compound & symmetry & theory & remark & result \\
\hline
CsCu2Se3 & Cmcm & r2SCAN+rVV10 & - & magnetic moment per formula unit 0.00 μB \\
monoclinic VAg$_3$O$_4$ & Cc, no. 9 & HSEsol & - & magnetic moment per formula unit 0.00 μB \\
rhombohedral Hg$_6$TeO$_6$F$_6$ & R$\bar{3}$, no. 148 & r2SCAN & - & total spin moment per formula unit 0.00 μB \\
akimotoite (MgSiO$_3$) & R$\bar{3}$, no. 148 & r2SCAN & - & total magnetic moment 0.00 μB/formula unit \\
rhombohedral Pd$_3$Se$_8$ & R$\bar{3}$, no. 148 & r2SCAN+rVV10 & - & net magnetic moment 0.00 μB per formula unit \\
orthorhombic NiPtCo$_2$ & Cmmm, no. 65 & r2SCAN & another spin order may be lower & magnetic moment 4.90 μB per formula unit \\
Ca2Hf7O16 & R-3 & HSE06 & - & net moment 0.00 μB/formula unit \\
orthorhombic ScRbF$_4$ & Pmmn, no. 59 & r2SCAN+rVV10 & - & net moment 0.00 μB/formula unit \\
Ag2ZnSiTe4 & I-4 & HSE06+D3 & - & net magnetic moment 0.00 μB per formula unit \\
orthorhombic AuNa$_2$Sb & Cmcm, no. 63 & PBE & - & magnetic moment 0.00 μB/formula unit \\
D019 Mn3Ga & P63/mmc & r2SCAN & - & magnetic moment 3.83 μB/formula unit \\
HfRh & Pm-3m & B3LYP & - & net moment 0.37 μB/formula unit \\
monoclinic Lu$_2$NaHF$_6$ & Cm, no. 8 & r2SCAN & - & net moment per formula unit 0.00 μB \\
Lu6Mn15Fe8 & Fm-3m & PBE & another spin order may be lower & net moment m per formula unit 1.36 μ_B \\
orthorhombic RhLi$_2$H$_3$ & Immm, no. 71 & r2SCAN & - & net moment 0.00 μB/formula unit \\
K4Na5Rh2O9 & P-1 & r2SCAN & - & magnetic moment 0.00 μB/formula unit \\